Simulation summary

## tetragonal CrPd2Pt9 in No. 123
DFT (r2SCAN) results
shortest Cr–Pt bond length: 2.73 Å
smallest platinum–platinum separation d_min: 2.73 Å
shortest Pd–Pt bond length: 2.77 Å

## TlICl2 in P63/mmc
r²SCAN+rVV10 results
hull distance: 121 meV per atom
cohesive energy: 2.28 eV/atom
calculated density: 3.99 g/cm^3
formation energy per atom including spin-orbit coupling: -0.630 eV/atom

## SrMgAu4Sn2 in R-3m
DFT (r2SCAN) results
5d orbital population per Au atom (occupied states): 9.7
centroid of the occupied Au 5d PDOS (EF = 0): -4.91 eV
5s orbital population per Sn atom (occupied states): 1.7
centroid of the occupied Sn 5s PDOS (EF = 0): -7.42 eV
5p orbital population per Sn atom (occupied states): 3.2
centroid of the occupied Sn 5p PDOS (EF = 0): -3.29 eV

## MoxMn1−xTe2 (x = 0.75) in No. 194, random substitutional alloy
r²SCAN+rVV10 results
volume per atom: 26 A^3/atom